First-principles data

Mn₃Al₂Sn intermetallic in P3̄m1 / DFT-r2SCAN / conventional cell volume 91.11 Å³ / number of atoms in the cell 6
Li₂ZrTe₃ (lithium zirconium telluride) in C2/m / DFT-r2SCAN / conventional cell volume 631.2 Å³ / number of formula units Z 4
TaNb2Mn3Co3Ga3 in Imm2 / MACE-MPA-0 (machine-learned potential) / conventional cell volume (24 atoms) 322.2 Å³
Zr4AgGa in I422 / DFT-HSE06 / conventional cell volume (12 atoms) 249.8 Å³